## tetragonal Zr2FeSi2(100) slab (space group P4/mbm, No. 127), 12.3 Å film
r2SCAN+rVV10 results
average DOS within approximately ±0.2 eV of the Fermi level: 0.598 states/eV per atom

## rhombohedral SrAu6Ge (space group R-3m, No. 166)
PET-OMat-S (machine-learned potential) results
bulk modulus B0: 81 GPa

## tetragonal Ti2PdAl8 (space group P4/mmm, No. 123)
r2SCAN results
Ti 3d projected DOS at the Fermi level (states/eV per Ti atom): 1.46
Pd 4d projected DOS at the Fermi level (states/eV per Pd atom): 0.13
Al 3p projected DOS at the Fermi level (states/eV per Al atom): 0.22

## tetragonal Cd2OTe (space group I-42d, No. 122)
r2SCAN results
bulk modulus B0: 66 GPa